Calculations on tetragonal SrPt₂GeSi (P4/nmm, no. 129) with DFT-r2SCAN yield an energy above the convex hull of 11 meV/atom, a cohesive energy (E_coh) of 5.26 eV atom⁻¹, a total DOS at the Fermi energy of 0.44 per eV per atom, a bare Sommerfeld coefficient of 5.15 mJ/(mol K²), a density of 10.13 g/cm³ and a DFT+SOC formation energy of -0.899 eV atom⁻¹.
With DFT-r2SCAN, we obtain for tetragonal intermetallic Mn₂WAl (P4/mmm, no. 123) an energy above the convex hull of 113 meV/atom, a cohesive energy (E_coh) of 4.57 eV atom⁻¹, a total DOS at the Fermi energy of 0.46 per eV per atom, a bare Sommerfeld coefficient of 4.40 mJ/(mol K²), a density of 9.80 g/cm³ and a DFT+SOC formation energy of -0.056 eV atom⁻¹.
Calculations on monoclinic K₂Pu₃O₆ (potassium plutonium oxide) (C2/m, no. 12) with DFT-r2SCAN yield an energy above the convex hull of 44 meV/atom, a cohesive energy (E_coh) of 5.51 eV atom⁻¹, a total DOS at the Fermi energy of 0.33 per eV per atom, a bare Sommerfeld coefficient of 8.6 mJ/(mol K²), a density of 7.30 g/cm³ and a DFT+SOC formation energy of -2.921 eV atom⁻¹.
With r2SCAN+U+rVV10, we obtain for RbTl2MnI6 (P1) an energy above the convex hull of 101 meV/atom, a total DOS at the Fermi energy of 0.17 per eV per atom, a bare Sommerfeld coefficient of 3.9 mJ/(mol K²), a density of 5.25 g/cm³ and a DFT+SOC formation energy of -0.769 eV atom⁻¹.
With DFT-r2SCAN, we obtain for trigonal intermetallic Ba₂IrIn₆ (P3̄m1, no. 164) an energy above the convex hull of 89 meV/atom, a cohesive energy (E_coh) of 3.30 eV atom⁻¹, a total DOS at the Fermi energy of 0.50 per eV per atom, a bare Sommerfeld coefficient of 10.71 mJ/(mol K²), a density of 7.56 g/cm³ and a DFT+SOC formation energy of -0.454 eV atom⁻¹.
Calculations on orthorhombic intermetallic DyNiGa₂ (Cmcm, no. 63) with DFT-r2SCAN yield an energy above the convex hull of 0.0 meV/atom, a total DOS at the Fermi energy of 0.36 per eV per atom, a bare Sommerfeld coefficient of 3.44 mJ/(mol K²) and a density of 8.83 g/cm³.
Calculations on tetragonal intermetallic Ti₃CrNi₁₂ (P4/mmm, no. 123) with DFT-r2SCAN yield an energy above the convex hull of 23 meV/atom, a cohesive energy (E_coh) of 4.91 eV atom⁻¹, a total DOS at the Fermi energy of 0.57 per eV per atom, a bare Sommerfeld coefficient of 21.3 mJ/(mol K²) and a density of 8.26 g/cm³.
With DFT-r2SCAN, we obtain for Mg3AuZn2 (Cmmm) an energy above the convex hull of 75 meV/atom, a cohesive energy (E_coh) of 2.18 eV atom⁻¹, a total DOS at the Fermi energy of 0.29 per eV per atom, a bare Sommerfeld coefficient of 4.08 mJ/(mol K²), a density of 6.38 g/cm³ and a DFT+SOC formation energy of -0.267 eV atom⁻¹.
With DFT-r2SCAN, we obtain for tetragonal intermetallic Nb₂Rh₉Zn (P4/mmm, no. 123) an energy above the convex hull of 19 meV/atom, a cohesive energy (E_coh) of 5.72 eV atom⁻¹, a total DOS at the Fermi energy of 0.69 per eV per atom, a bare Sommerfeld coefficient of 19.6 mJ/(mol K²) and a density of 11.46 g/cm³.
Calculations on orthorhombic Y₆Ni₂Sb (yttrium nickel antimonide) (Immm, no. 71) with DFT-r2SCAN yield an energy above the convex hull of 63 meV/atom, a cohesive energy (E_coh) of 4.51 eV atom⁻¹, a total DOS at the Fermi energy of 0.83 per eV per atom, a bare Sommerfeld coefficient of 17.64 mJ/(mol K²), a density of 5.51 g/cm³ and a DFT+SOC formation energy of -0.448 eV atom⁻¹.
With DFT-r2SCAN, we obtain for hexagonal Ca₃CoGa₃Ge₂ (calcium cobalt gallium germanide) (P6̄2m, no. 189) an energy above the convex hull of 117 meV/atom, a cohesive energy (E_coh) of 3.50 eV atom⁻¹, a total DOS at the Fermi energy of 0.33 per eV per atom, a bare Sommerfeld coefficient of 7.02 mJ/(mol K²) and a density of 4.95 g/cm³.
Calculations on orthorhombic intermetallic Ca₂PtCu₂ (Immm, no. 71) with DFT-r2SCAN yield an energy above the convex hull of 48 meV/atom, a cohesive energy (E_coh) of 4.00 eV atom⁻¹, a total DOS at the Fermi energy of 0.45 per eV per atom, a bare Sommerfeld coefficient of 5.35 mJ/(mol K²), a density of 6.75 g/cm³ and a DFT+SOC formation energy of -0.456 eV atom⁻¹.
Calculations on ErVB4 (Pbam) with DFT-r2SCAN yield an energy above the convex hull of 0.0 meV/atom, a total DOS at the Fermi energy of 0.16 per eV per atom, a bare Sommerfeld coefficient of 2.28 mJ/(mol K²) and a density of 7.38 g/cm³.
Calculations on CaGdNi2Zn (Imm2) with DFT-r2SCAN yield an energy above the convex hull of 31 meV/atom, a cohesive energy (E_coh) of 3.66 eV atom⁻¹, a total DOS at the Fermi energy of 0.41 per eV per atom, a bare Sommerfeld coefficient of 4.90 mJ/(mol K²) and a density of 6.77 g/cm³.
With r2SCAN+rVV10, we obtain for FeTaSe4 (P2/m) an energy above the convex hull of 58 meV/atom, a cohesive energy (E_coh) of 4.60 eV atom⁻¹, a total DOS at the Fermi energy of 0.23 per eV per atom, a bare Sommerfeld coefficient of 3.24 mJ/(mol K²), a density of 6.86 g/cm³ and a DFT+SOC formation energy of -0.590 eV atom⁻¹.
With DFT-r2SCAN, we obtain for orthorhombic Ti₂TaB (titanium tantalum boride) (Cmcm, no. 63) an energy above the convex hull of 90 meV/atom, a cohesive energy (E_coh) of 6.25 eV atom⁻¹, a total DOS at the Fermi energy of 0.83 per eV per atom, a bare Sommerfeld coefficient of 7.84 mJ/(mol K²), a density of 8.42 g/cm³ and a DFT+SOC formation energy of -0.369 eV atom⁻¹.